DFT results

Compound & Space group & Method & Free path beyond which half of the heat is carried at 300 K by the Boltzmann equation in HSE06 [nm] & Share of the heat-carrying phonons' scattering that is by four-phonon collisions at 300 K by the Boltzmann equation in HSE06 [%] \\
\hline
CoTi2O2(PO4)2 & P21/c & hybrid DFT (HSE06) & 20.8 & 8.1 \\